First-principles data

MnAl2O4 spinel (Fd-3m) (temperature: 300) was studied in r²SCAN+U (remark: without scattering by spins), where its largest eigenvalue of κ_lat (r2SCAN+U, phonon BTE, T = 300 K) equals 18.82 W/mK, its r2SCAN+U BTE mean phonon thermal conductivity at room temperature neglecting phonon-isotope scattering equals 18.84 W/mK, its lattice thermal conductivity along the a axis at room temperature from the Boltzmann transport equation with r2SCAN+U equals 18.82 W/mK, its lattice thermal conductivity along the b axis at room temperature (BTE, r2SCAN+U) equals 18.82 W/mK and its κ_ph ∥ c (300 K, BTE, r2SCAN with Hubbard U) equals 18.82 W/mK.

triclinic O13Ti5V2 (P-1) (temperature: 300) was studied in r²SCAN+U (remark: without scattering by spins), where its largest eigenvalue of κ_lat (r2SCAN+U, phonon BTE, T = 300 K) equals 6.00 W/mK, its r2SCAN+U BTE mean phonon thermal conductivity at room temperature neglecting phonon-isotope scattering equals 5.27 W/mK, its lattice thermal conductivity along the a axis at room temperature from the Boltzmann transport equation with r2SCAN+U equals 5.65 W/mK, its lattice thermal conductivity along the b axis at room temperature (BTE, r2SCAN+U) equals 5.34 W/mK and its κ_ph ∥ c (300 K, BTE, r2SCAN with Hubbard U) equals 4.65 W/mK.

Within r²SCAN+U, 2H-CuO2Y (temperature: 300) is found to have a largest eigenvalue of κ_lat (r2SCAN+U, phonon BTE, T = 300 K) of 29.64 W/mK, a r2SCAN+U BTE mean phonon thermal conductivity at room temperature neglecting phonon-isotope scattering of 24.30 W/mK, a r2SCAN+U BTE 4ph share of heat-carrying phonon scattering at room temperature of 11.2 %, a mean free path at which the normalized cumulative κ_ph reaches 0.5 at room temperature in r²SCAN+U BTE calculations of 196.9 nm, a lattice thermal conductivity along the a axis at room temperature from the Boltzmann transport equation with r2SCAN+U of 20.95 W/mK and a lattice thermal conductivity along the b axis at room temperature (BTE, r2SCAN+U) of 20.95 W/mK.